Simulation summary

1. ScTe4 [P4/mcc]: r2SCAN+rVV10 volume of the unit cell 311.9 Å³, number of formula units Z 2, volume per atom 31.19 Å³
2. Lu₄SiGe₃O₁₄ [No. 166]: GGA-PBEsol unit cell volume (hexagonal axes) 693.0 Å³, number of formula units Z 3
3. UAgS₃ [No. 62]: r²SCAN unit cell volume 451.0 Å³, number of formula units Z 4
4. ZnPd₂V [No. 123]: GGA-PBEsol unit cell volume 54.70 Å³, number of atoms in the cell 4
5. RhRu [No. 187]: PET-MAD-S 1.6 (machine-learned potential) cell volume V (Z = 1) 27.17 Å³
6. Ga₃AsSb₂ [No. 156]: PET-OMat-S (machine-learned potential) unit cell volume (6 atoms) 167.7 Å³
7. BiCoO(AsO4) [P-1]: r2SCANh volume of the unit cell 212.0 Å³, number of formula units Z 2
8. HfMgF₆ [No. 148]: PET-MAD-S 1.6 (machine-learned potential) unit cell volume (hexagonal axes) 377.4 Å³, number of atoms in the cell 24
9. Ni₄LaSi₂ [No. 140]: r²SCAN unit cell volume 389.8 Å³, number of formula units Z 4
10. Na4Ac3NpS8 [R-3m]: r2SCAN+rVV10 volume of the conventional unit cell (hexagonal axes, Z = 3) 1255 Å³, volume per atom 26.15 Å³
11. Sn₄KP₃O₁₂ [No. 161]: r²SCAN unit-cell volume (hexagonal axes) 2039 Å³, number of formula units Z 6, volume per atom 16.99 Å³
12. Sr2Au3AlGe4 [P-4m2]: r²SCAN unit cell volume (Z = 1) 212.1 Å³, volume per atom 21.21 Å³
13. YRbO₂ [No. 166]: SevenNet-0 (machine-learned potential) conventional cell volume (hexagonal axes, Z = 3) 211.3 Å³
14. LaSeO₃H [No. 11]: HSE unit cell volume (12 atoms) 233.1 Å³
15. GaInNi₂O₅ [No. 11]: r2SCAN+U unit cell volume (Z = 8) 790.6 Å³
16. Fe₄ZrLaSi₄ [No. 12]: GGA-PBE volume of the unit cell 298.4 Å³, number of atoms in the cell 20